Computed values

Task: estimate the r2SCAN+rVV10 result for GaOCl in Pmmn.
Answer: electron effective mass me* along the a direction 0.32 m₀, effective electron mass in the b direction 0.38 m₀ and electron effective mass along c 0.44 m₀

Task: estimate the r2SCAN+rVV10 result for BClSe in C2/m.
Answer: effective electron mass in the b direction 0.28 m₀, conduction-band effective mass normal to the (001) plane 1.4 m₀ and electron effective mass me* along the a direction 8.2 m₀

Q: What does r²SCAN give for Bi3In5S12 in C2/m?
A: The effective electron mass in the b direction is 0.42 m₀, the effective electron mass at 8° to the c direction is 1.6 m₀ and the effective mass of electrons at an angle of 8° to the normal of the (100) plane is 5.2 m₀.

Q: What does r2SCAN+rVV10 give for Hg7InS6Cl5 in P-1?
A: The electron mass 13° off the [111] direction is 0.30 m₀, the electron mass 28° off the [1−10] direction is 0.37 m₀ and the electron mass 11° off the [11−1] direction is 0.43 m₀.